Computed values

Q: What does HSE12s give for Al₃Ga₃PAs₂Sb₃ in Cm, monoclinic (remark: doubtful: it includes the strain energy of another functional's geometry)?
A: The ΔE_mix vs. Cm Ga₆PAs₂Sb₃ and Cm Al₆PAs₂Sb₃ is 16.84 meV atom⁻¹.